Crystal, Symmetry, observed, Method, Formation energy from the elements [eV/atom]
BaOBr, C2/m, -, r²SCAN+D3(BJ), -2.36
La2O2Te5, Cmcm, -, rev-vdW-DF2, -1.64
MgPtCuGa, F-43m, -, PBEsol, -0.47
Sb6O13, P21/m, "Sb6O13 (Fd-3m): formation enthalpy -2806.8 kJ/mol, or -1.5311 eV/atom (298 K)", r2SCAN, -1.41
SrCaZn3, Cmcm, -, r2SCAN, -0.25
Rb2NbSeBr4Cl, I4mm, -, PET-MAD-S 1.6 (machine-learned potential), -1.61
Ta5Ge3, I4/mcm, -, r2SCAN, -0.40
La4CuP4O, C2/m, -, r²SCAN+rVV10, -1.84
PoSe2, P-3m1, -, HSE06+D3, -0.11
ordered W0.75Mo0.25, Cm, -, r2SCAN, 0.00
ScTaGe, P4/nmm, -, r2SCAN, -0.67
BiSnSbO6, P-31c, -, r2SCAN, -1.60